compound; symmetry; functional; result
epsilon-NbN; P6₃/mmc; r2SCAN; "cell volume V 86.08 Å³; number of atoms in the cell 8; volume per atom 10.76 Å³"
tetragonal Ti₁₂PdIn₃; P4/mmm; r2SCAN; "cell volume V 287.4 Å³; number of formula units Z 1"
orthorhombic TlIn₂GaSe₄; I222; r2SCAN; "unit cell volume 440.5 Å³; number of formula units Z 2"
rhombohedral Ca₃Pt₆SiB₂; R3̄m; r2SCAN; unit-cell volume (hexagonal axes, 36 atoms) 577.8 Å³
monoclinic Nb₆C₅; -; PBE; unit cell volume (22 atoms) 269.2 Å³
rhombohedral YNi₄Ga₂Al; R3̄m; r2SCAN; cell volume (hexagonal axes, Z = 3) 340.9 Å³
cubic W; Im3̄m; PBE; "cell volume 32.24 Å³; number of atoms in the cell 2; volume per atom 16.12 Å³"
cubic C; Fd3̄m; r2SCAN+D3(BJ)-ATM; unit cell volume (8 atoms) 44.95 Å³